First-principles data

DFT-r2SCAN predicts that Cu$_{2}$CdSiTeS$_{3}$ in Cm, no. 8 has a rms displacement along one axis (Si, 0 K) of 4.8 pm, a rms displacement along one axis (Si, 300 K) of 8.8 pm, a rms displacement along one axis (S, 0 K) of 5.1 pm, a rms displacement along one axis (S, 300 K) of 9.9 pm, a rms displacement along one axis (Cu, 0 K) of 5.5 pm and a rms displacement along one axis (Cu, 300 K) of 13.5 pm.